1. wurtzite GaN, diffusion of interstitial P, 1- charge state: RPA+ on HSE06's orbitals (remark: In r2SCAN a form with the displaced host atom further from the guest, or the host further rearranged, lies up to 0.5 eV below the lowest compact form; In earlier runs, with structures that HSE06 relaxed itself, its barrier was 1.66 eV, so r2SCAN's may not suit this or the later methods; this method missed its lab check) ΔE_m for migration in the (0 0 1) plane 1.27 eV
2. anatase TiO2, diffusion of interstitial Mg, 2+ charge state: r²SCAN migration barrier for 3D percolation 0.63 eV
3. Ba4HfO6 [R-3c], O vacancy (V_O) diffusion, ion charge: -2, path: the easiest: r2SCAN on a learned potential's paths barrier height for migration 0.42 eV
4. Ba3In2O6 [I4/mmm], diffusion of interstitial Ba, ion charge: 2, path: the easiest: r2SCAN on a learned potential's paths barrier height for migration 0.71 eV
5. monoclinic ZrO2, diffusion of interstitial Mo, 2+ charge state, unpaired electrons: 2: HSE06 (remark: In HSE06 the form with 0 unpaired electrons is 0.13 eV lower, and its own barrier is 3.35 eV) migration energy along [1 0 1] 2.49 eV
6. CdZn7Se8 [F-43m], diffusion of interstitial Se, path: the easiest: HSE06 on a learned potential's paths barrier height for migration 0.08 eV
7. orthorhombic YF3, diffusion of interstitial Cu, 2+ charge state, unpaired electrons: 1: HSE06 migration energy along [0 1 0] 1.71 eV
8. zinc-blende GaAs, vacancy-mediated Ti diffusion on the Ga sublattice, 2- charge state: HSE06 (remark: this method missed its lab check) migration energy E_m for 3D transport 1.88 eV